Calculated properties

DFT (PBEsol) gives F at an interstitial site in rhombohedral Zr5C3N2 (R-3m, #166) a single-atom fluorine binding energy in the host of 0.28 eV, a relaxation volume of one F interstitial of 10.9 Å^3 and a change in total magnetization of the cell upon insertion of one F atom of 0.00 μ_B.
r²SCAN+rVV10 predicts that F at an interstitial site in monoclinic Mg2ZnTe3 (Cc, #9) (remark: may include the filling of a band) has a single-atom fluorine binding energy in the host of 3.18 eV.